We ran LDA on AgCNTe in Cm and found that its cell volume per atom is 27.5 Å³ per atom. We ran r²SCAN+rVV10 on the strontium actinium uranium sulfide Sr2AcUS6 in P21/c and found that its EFG Vzz (Sr) is -4.64 ×10²¹ V/m², its EFG asymmetry (Sr) is 0.82, its absolute value of eQV_zz/h at the strontium nucleus is 34.2 MHz, its frequency of the uppermost Sr NQR line is 5.38 MHz, its EFG Vzz (Ac) is -6.23 ×10²¹ V/m² and its EFG asymmetry (Ac) is 0.37.